Simulation summary

Crystal & Space group & Functional & Result \\
\hline
Na3 Pu1 Se6 Y2 & #12 & r2SCAN+rVV10 & nearest neighbours (Y–Se) 2.87 Å; nearest neighbours (Pu–Se) 2.92 Å; nearest neighbours (Na–Se) 2.98 Å \\
Au2 Cu9 Ge1 & #123 & r2SCAN meta-GGA & nearest neighbours (Cu–Cu) 2.57 Å; nearest neighbours (Cu–Ge) 2.57 Å; nearest neighbours (Cu–Au) 2.63 Å \\